Q: What does r²SCANh give for MnPdO4 (space group #2)?
A: The magnetic moment is 0.00 Bohr magnetons per atom.